Sr4Al6MoO16 in I-4m2 by r2SCAN -> refractive indices for light polarised (across c) 1.625, refractive indices for light polarised (along c) 1.632
LiTcO4·3H2O in P6_3mc by r2SCAN -> refractive indices for light polarised (across c) 1.684, refractive indices for light polarised (along c) 1.615
TbBS3 in Pna21 by r2SCAN -> refractive indices for light polarised (along a) 2.450, refractive indices for light polarised (along b) 2.516, refractive indices for light polarised (along c) 2.528
YAl7N8 in Cm by r2SCAN -> refractive indices for light polarised (at θ = 2° from z and φ = 0° from x) 2.142, refractive indices for light polarised (along b) 2.144, refractive indices for light polarised (at θ = 88° from z and φ = 180° from x) 2.165
orthorhombic ZnGeN2 in Pna2_1 by r2SCAN -> refractive indices for light polarised (along a) 2.345, refractive indices for light polarised (along b) 2.336, refractive indices for light polarised (along c) 2.368; vs experiment: ZnGeN2 (Pna21): refractive index 2.34 (film, at 632.8 nm, in the basal plane, TM guided mode, assumed to be n_y), refractive index 2.46 (film, at 632.8 nm, along c, ellipsometry)
Mg2HfSnO6 in R3 by r2SCAN -> refractive indices for light polarised (across c) 1.942, refractive indices for light polarised (along c) 1.924
Zn(IO3)2 in P2_1 by r2SCAN -> refractive indices for light polarised (along b) 1.871, refractive indices for light polarised (at θ = 72° from z and φ = 180° from x) 2.008, refractive indices for light polarised (at θ = 18° from z and φ = 0° from x) 2.029
santite (KB5O6(OH)4·2H2O) by r2SCAN -> refractive indices for light polarised (along a) 1.503, refractive indices for light polarised (along b) 1.453, refractive indices for light polarised (along c) 1.442; vs experiment: refractive index 1.436 (santite, at 589 nm, single value given for orthorhombic crystal)